Compound; Symmetry; System; Theory; Result
tetragonal AsKOSr2; P4/mmm; -; r²SCAN; softest optical mode frequency at q = 0 (negative if unstable) 24.16 1/cm
orthorhombic B2Fe; Pnma; -; r²SCAN; "softest optical mode frequency at q = 0 (negative if unstable) 246.9 1/cm; average lattice thermal conductivity at 300 K 52.32 W/(m K); mean κ_lat of the monoisotopic crystal at T = 300 K 54.87 W/(m K)"
orthorhombic InN5Sc3Y; Imm2; -; HSE; softest optical mode frequency at q = 0 (negative if unstable) 104.8 1/cm
tetragonal GaNSr; P4/nmm; -2% uniaxial strain along [100]; HSE; softest optical mode frequency at q = 0 (negative if unstable) 58.62 1/cm
tetragonal Ca3NaZn2; P4mm; -; GGA-PBEsol; softest optical mode frequency at q = 0 (negative if unstable) 49.37 1/cm
tetragonal CaCdSi2Zn; I-4m2; -; MACE-MPA-0 (machine-learned potential); softest optical mode frequency at q = 0 (negative if unstable) 52.61 1/cm
ScAlCO; P63mc; -; GGA-PBEsol; "softest optical mode frequency at q = 0 (negative if unstable) 121.4 1/cm; average lattice thermal conductivity at 300 K 25.51 W/(m K); 300 K lattice thermal conductivity (LTC) transverse to the c axis 27.20 W/(m K); phonon thermal conductivity along the c-axis at 300 K 22.13 W/(m K); mean κ_lat of the monoisotopic crystal at T = 300 K 25.53 W/(m K)"
monoclinic AsGe4Sb3Sr2; Cm; -; PET-OMAD-S (machine-learned potential); softest optical mode frequency at q = 0 (negative if unstable) 45.64 1/cm